DFT results

* tetragonal ScZr3Sn2 (P-4m2, #115): r²SCAN nearest-neighbour bond length d(Sc–Zr) 2.95 angstrom, nearest-neighbour bond length d(Zr–Sn) 2.96 angstrom
* triclinic C20H20N4O6S2 (P-1, #2): r2SCAN+rVV10 nearest-neighbour bond length d(H–N) 1.02 angstrom, nearest-neighbour bond length d(C–H) 1.08 angstrom, nearest-neighbour bond length d(C–N) 1.33 angstrom, distance between nearest carbon atoms 1.36 angstrom, nearest-neighbour bond length d(O–S) 1.46 angstrom
* trigonal ZrAl4C4 (P-3m1, #164): r²SCAN nearest-neighbour bond length d(Al–C) 1.92 angstrom, nearest-neighbour bond length d(Zr–C) 2.36 angstrom
* monoclinic CeScO3Cl (C2/m, #12): r²SCAN nearest-neighbour bond length d(Sc–O) 2.04 angstrom, nearest-neighbour bond length d(Ce–O) 2.09 angstrom, nearest-neighbour bond length d(Ce–Cl) 2.94 angstrom